Simulation summary

hexagonal Pt3Tl2 intermetallic (space group P6_3/mmc) / r²SCAN+rVV10 / energy of formation -0.15 eV per atom
tetragonal NbRuNiAl intermetallic (space group P4mm) / PBEsol / energy of formation -0.41 eV per atom
AuCl (space group Ibam) / r²SCAN+D4 / energy of formation -0.28 eV per atom [experiment: AuCl (I41/amd): formation enthalpy -34.7 kJ/mol, or -0.18 eV/atom (298.15 K)]
trigonal BeGaAsI (space group P-3m1) / HSE06+D3 / energy of formation -0.26 eV per atom
NaNH2 (space group Pmmn) / r²SCAN+D3 / energy of formation -0.45 eV per atom [experiment: NaNH2 (rhombic, Fddd): formation enthalpy -124 kJ/mol (298 K)]
cubic TaNiAl intermetallic (space group F-43m) / PBE / energy of formation -0.34 eV per atom
tetragonal tantalum niobium nitride (TaNbN) (space group P4/nmm) / r2SCAN / energy of formation -0.82 eV per atom
monoclinic Na2GeSe3 (space group P2_1/c) / r²SCAN+rVV10 / energy of formation -0.89 eV per atom